Calculated properties

Co3IrSb4Te4 in R3
functional: LDA+U
unit cell volume (hexagonal axes): 711.9 Å³
number of formula units Z: 3

MgZnCd2Se4 (magnesium zinc cadmium selenide) in Cm
functional: DFT-r2SCAN
volume of the unit cell: 424.9 Å³
number of formula units Z: 2
volume per atom: 26.55 Å³